Simulation summary

| formula | symmetry | theory | result |
|---|---|---|---|
| C₅Sc₈ (201̄) | C2/m, no. 12 | r2SCAN+rVV10 | surface energy 1.38 J/m2 |
| PtZr₂ | I4/mcm, no. 140 | r²SCAN | unscreened plasma energy of free electrons 2.54 eV; least unscreened plasma energy over polarisations 2.45 eV; lowest plasmon 15.37 eV; plasmonic quality −ε1/ε2 at 633 nm 0.19; sunlight absorbed by an opaque piece 37 %; daylight through a 10 nm film 23 % |
| In2AsSb | I-42d | r²SCAN | formation energy -0.31 eV/atom |
| CsAuTe | Pmma | r2SCAN+SOC | undoped Seebeck coefficient (900 K) -434 μV/K |